Computed values

compound, symmetry, method, E_form [eV per atom]
Y2ZrTe5, C2/m, r2SCAN+rVV10, -1.4
A15 V3Pb, -, PET-OMat-S (machine-learned potential), 0.2
FeCo2Zn, "Fm-3m, No. 225", HSE, -0.2
ZnGa3ON3, "P1, No. 1", HSE, -0.8